- BaAl2S4 (I422): r²SCAN softest optical mode frequency at q = 0 (negative if unstable) 45.82 cm⁻¹, α_V/3 (300 K) 13.10 ppm/°C, CTE perpendicular to c at 300 K 17.11 ppm/°C, linear expansion coefficient α_∥c at 300 K 5.069 ppm/°C, thermodynamic Grüneisen parameter γ_th at 300 K 0.986, C_P(T = 300 K) 153.02 J/(mol K)
- AgOF (P-1, no. 2): r²SCAN C_V at 50 K 29.7 J/(mol K), C_V at 100 K 49.5 J/(mol K), C_V at 200 K 63.3 J/(mol K), C_V at 298 K 67.5 J/(mol K), C_V at 600 K 71.4 J/(mol K), C_V at 1000 K 73.5 J/(mol K)
- Cu2MnAlTe4 (I-42m, no. 121): r²SCAN+rVV10 C_V at 50 K 80.8 J/(mol K), C_V at 100 K 140.0 J/(mol K), C_V at 200 K 179.2 J/(mol K), C_V at 298 K 189.6 J/(mol K), C_V at 600 K 196.8 J/(mol K), C_V at 1000 K 198.4 J/(mol K)
- lithium tetrachlorogallate (LiGaCl4) (P21/c, no. 14): r²SCAN C_V at 50 K 52.8 J/(mol K), C_V at 100 K 91.8 J/(mol K), C_V at 200 K 126.0 J/(mol K), C_V at 298 K 137.4 J/(mol K), C_V at 600 K 146.4 J/(mol K), C_V at 1000 K 148.2 J/(mol K)
- LaCr2SiGeC (P4mm, no. 99): PBEsol+DMFT electronic specific heat coefficient 37.044 mJ/(mol K²)
- tantalum(V) oxide (Ta2O5) (C2/m, no. 12): r²SCAN+rVV10 vibrational entropy S_vib at T = 50 K 10.5 J/(mol K), vibrational entropy S_vib at T = 100 K 37.1 J/(mol K), vibrational entropy S_vib at T = 200 K 95.2 J/(mol K), vibrational entropy S_vib at T = 298 K 142.8 J/(mol K), vibrational entropy S_vib at T = 600 K 246.4 J/(mol K), vibrational entropy S_vib at T = 1000 K 331.1 J/(mol K) [measured: Ta2O5 (phase not stated): standard entropy = 34.2 cal/(mol K) (298 K)]
- TaFeSi(100) (Pnma, no. 62), d_slab = 12.2 Å: PBEsol+DMFT (remark: doubtful: the result may owe much to the strain of another method's geometry) electronic specific heat coefficient 13.929 mJ/(mol K²)
- ZrNiAs (Cmcm, no. 63), -0.8% (001) biaxial strain: PBEsol+DMFT electronic specific heat coefficient 5.901 mJ/(mol K²)
- ScTaGe (P4/nmm): r²SCAN, harmonic, at constant volume C_v (r2SCAN, harmonic, T = 298 K) 70.2 J/(mol K)
- IrSiTe (P21/c, no. 14): r²SCAN C_V at 50 K 15.6 J/(mol K), C_V at 100 K 39.3 J/(mol K), C_V at 200 K 60.3 J/(mol K), C_V at 298 K 67.2 J/(mol K), C_V at 600 K 72.9 J/(mol K), C_V at 1000 K 74.1 J/(mol K)
- WAsO4 (C2/m, no. 12): PET-MAD, harmonic, at constant volume, on a structure that the potential relaxed and DFT didn't harmonic phonon heat capacity at 298 K calculated with a machine-learned potential 114.6 J/(mol K)
- Hf2CoCuSn2 (P3m1, no. 156): r²SCAN energy above the convex hull 9 meV/atom, atomisation energy per atom 5.01 eV per atom, density of states at the Fermi energy 0.11 per eV per atom, bare Sommerfeld coefficient 1.56 mJ/(mol K²), mass density 10.88 g/cm³, ΔH_f (incl. SOC) -0.365 eV per atom